| Formula | Symmetry | Method | Remark | Result |
|---|---|---|---|---|
| AlCuHf2 | P3m1 | PBEsol | - | unit cell volume (Z = 1) 72.26 Å³; volume per atom 18.06 Å³ |
| Co3Ni4Pd8Pt | R3m | EAM (force field) | - | unit cell volume (hexagonal axes) 643.2 Å³; number of atoms in the cell 48 |
| AgCa2LaS4 | Cmmm | r²SCAN | - | conventional cell volume (Z = 2) 378.2 Å³ |
| O'3-NaNiO2 | - | r²SCAN | not the ground state | volume of the unit cell 78.20 Å³; number of formula units Z 2 |
| stannite Cu2CdSiTe4 | I-42m | HSE06 | - | volume of the conventional unit cell 451.7 Å³; number of formula units Z 2 |
| W2Nb2GeSi7 | P4mm | BEEF-vdW | - | volume of the conventional unit cell 172.4 Å³; number of atoms in the cell 12 |
| PbSi5C6 | P31m | PBEsol | - | unit-cell volume (Z = 1) 136.3 Å³ |
| AcO3Y | Pnma | r²SCAN | - | cell volume 320.2 Å³; number of formula units Z 4; volume per atom 16.01 Å³ |
| In3Al2P3Sb2 | R3m | HSE06 | - | unit-cell volume (hexagonal axes) 810.1 Å³; number of formula units Z 3 |
| NbOsSi | Pnma | r²SCAN | - | unit cell volume (12 atoms) 178.9 Å³ |
| Cs3Fe4O16P4 | P-4 | r²SCAN | - | volume of the conventional unit cell (Z = 1) 494.9 Å³; volume per atom 18.33 Å³ |
| Cu8GdP4 | I4/m | PBE+U | - | unit-cell volume (Z = 2) 375.4 Å³ |